{"compound": "PtS2", "space_group": "No. 227", "method": "r²SCAN+rVV10", "m*e along the lightest axis [m_e]": 0.50, "largest principal value of the conduction-band effective mass tensor [m_e]": 0.50, "splitting between the lowest and next conduction bands at the conduction band minimum [eV]": 0.00, "minimum interband spacing to the next-higher band over near-edge electron states [eV]": 0.00, "absolute CBM offset between spin channels [eV]": 0.00, "mh* along the lightest direction [m_e]": 2.03}
{"compound": "Hf2RhZn", "space_group": "No. 123", "method": "DFT-r2SCAN", "cell volume per atom [Å^3/atom]": 17.5}
{"compound": "ScTa2S6", "space_group": "No. 12", "method": "r²SCAN+rVV10", "ωp [eV]": 2.70, "root-mean-square Fermi velocity [×10⁵ m/s]": 3.99, "λ × ρ0 [×10⁻¹⁶ Ω m²]": 29.2, "lowest Drude plasma frequency [eV]": 0.89, "max. plasma freq. [eV]": 4.13, "ρλ along the most favorable axis [×10⁻¹⁶ Ω m²]": 13.4}
{"compound": "La2MnPt3Si4", "space_group": "P-4m2", "system": "(100) surface, ending in LaMnPtSi2 over LaPt2Si2", "method": "DFT-r2SCAN", "work function φ [eV]": 3.99}
{"compound": "rhombohedral Ga3PO7(11-20)/cubic Si(111) interface", "method": "r²SCAN+rVV10", "work per unit area to separate the interface into two free surfaces [J/m^2]": 2.29, "minimum distance across the interface d_min [angstrom]": 1.62}
{"compound": "Sn2P2O7", "space_group": "No. 2", "method": "r²SCAN+rVV10", "formation energy relative to the convex hull [meV per atom]": 9, "cohesive energy [eV per atom]": 5.18, "density [g/cm^3]": 4.05, "ΔHf (incl. SOC) [eV per atom]": -2.084, "experiment": "Sn2P2O7 (amorphous): density 4.009 g/cm³ (288.6 K)"}
{"compound": "ZnGa", "space_group": "No. 12", "method": "DFT-r2SCAN", "interband contribution to ε2 at 3 eV": 11, "interband contribution to ε2 at 5 eV": 2.1}
{"compound": "C5H5CuN4", "space_group": "No. 29", "method": "r²SCAN+rVV10 shifted to the HSE06 gap", "static refractive index n(0)": 1.91, "high-frequency dielectric constant": 3.65, "n at 589 nm": 2.02, "double refraction at long wavelengths": 0.262, "birefringence at 589 nm": 0.323, "Abbe number (νd)": 9.2}
{"compound": "MgCu2-type ScNi2(100)/wurtz-stannite AgCd2GaS4(100) interface", "method": "r²SCAN+rVV10", "minimum distance across the interface d_min [angstrom]": 2.22, "interfacial dipole [eV]": -1.19}
{"compound": "Cm2PoS2", "space_group": "No. 164", "method": "r²SCAN+rVV10", "me* [m_e]": 1.40}
{"compound": "Ba8SrCa2", "space_group": "C2/m", "method": "DFT-r2SCAN", "elastic shear modulus [GPa]": 5.3, "Young's modulus [GPa]": 13.5, "Poisson coefficient": 0.27, "density [g/cm^3]": 3.09, "B [GPa]": 9.7, "universal anisotropy index A^U": 2.6}
{"compound": "CuScHfS4", "space_group": "No. 74", "system": "Hf-on-Sc antisite defect", "method": "r²SCAN with HSE06 band edges", "remark": "further charges may be stable; Its formation energy is below zero at every Fermi level, so either the crystal takes up this defect in bulk, or a competing phase that would limit it isn't listed", "(+/0) charge transition level above the VBM [eV]": 0.89, "(+/0) charge transition level below the CBM [eV]": 0.01}
{"compound": "SrVAsO6", "space_group": "No. 149", "method": "PET-OMat-S (machine-learned potential)", "incompressibility [GPa]": 106}
{"compound": "CoPa6Cl15", "space_group": "No. 229", "method": "r²SCAN+U+rVV10", "formation energy relative to the convex hull [meV per atom]": 120, "density [g/cm^3]": 5.04, "ΔHf (incl. SOC) [eV per atom]": -1.791}
{"compound": "BaGaSb", "space_group": "No. 156", "system": "121Sb nuclear gamma resonance (NGR) spectrum", "method": "r²SCAN+rVV10", "Sb Mössbauer isomer shift with respect to InSb [mm/s]": 0.41, "signed quadrupole coupling constant (QCC) of Sb [mm/s]": 4.86, "Sb-site Vzz [×10²¹ V/m²]": -11.1, "asymmetry parameter of the electric field gradient at Sb": 0.00}
{"compound": "BaIr2Cu", "space_group": "No. 160", "system": "(0001) biaxial strain, ε = -3.6%", "method": "PET-OMat-S (machine-learned potential)", "lowest q = 0 optical phonon frequency ν_opt (minus sign if imaginary) [cm⁻¹]": 61.97}
{"compound": "TiNb2Se2S4", "space_group": "R3m", "method": "r²SCAN+rVV10", "Ti 3d partial density of states at the Fermi level per eV per Ti atom": 0.036, "Nb 4d partial density of states at the Fermi level per eV per Nb atom": 1.10, "Se 4p partial density of states at the Fermi level per eV per Se atom": 0.018, "S 3p partial density of states at the Fermi level per eV per S atom": 0.13}
{"compound": "Zr4GaC2S", "space_group": "P-6m2", "method": "DFT (LDA)", "cell volume per atom [Å^3/atom]": 15.5}
{"compound": "MgTiN2", "space_group": "No. 166", "system": "Ti vacancy", "method": "r²SCAN with HSE06 band edges", "remark": "By its imaginary polar vibration the perfect crystal would distort at 0 K, and these numbers are for the undistorted form", "(2+/4-) charge transition level above the VBM [eV]": 0.43, "(2+/4-) charge transition level below the CBM [eV]": 0.86}
{"compound": "AuIn", "space_group": "Pnma", "method": "DFT (LDA)", "electronic DOS in a window of about ±0.4 eV centered on the Fermi energy [states/eV per atom]": 0.317}
{"compound": "Rb2La2TiS6", "space_group": "No. 12", "method": "r²SCAN+rVV10", "me* (DOS) [m_e]": 3.6, "effective density of states in the conduction band at 300 K [cm^-3]": 1.7e+20, "spacing of the two lowest CBs [eV]": 0.03, "effective mass of holes [m_e]": 2.2, "effective hole mass for density of states calculations [m_e]": 3.5, "valence band effective density of states Nv at 300 K [cm^-3]": 1.7e+20}
{"compound": "Th2FeB10", "space_group": "No. 55", "method": "DFT-r2SCAN", "NN B–B separation [angstrom]": 1.68, "nearest-neighbour bond length d(Fe–B) [angstrom]": 2.12, "nearest-neighbour bond length d(Th–B) [angstrom]": 2.86}
{"compound": "YZn on β-Ga2O3(001)", "method": "DFT-r2SCAN", "areal energy density of the interface [J/m^2]": -2.88}
{"compound": "Pu2Os3Si", "space_group": "No. 166", "method": "DFT-r2SCAN", "Si 3p orbital occupancy per atom": 2.6, "occupied Si 3p band center relative to the Fermi level [eV]": -4.20}